Calculated properties

(010) monoclinic gallium sesquisulfide surface (space group Cc), another cut; DFT (r2SCAN); γ_surf: 0.52 J m⁻²
(111̄) Sc₅As₂ surface (space group C2/c); DFT (r2SCAN); γ_surf: 1.17 J m⁻²
Ra4Pb3Sn (space group Pmm2), (001) surface; DFT (r2SCAN); γ_surf: 0.25 J m⁻²
Cr2Pt6B (space group Fm-3m), (111) surface, 9.2 Å film; DFT (r2SCAN); γ_surf: 1.75 J m⁻²